{"compound": "WNbO4", "space_group": "Pm", "method": "vdW-DF2", "density of states within about 0.4 eV of the Fermi level [states/eV per atom]": 0.458}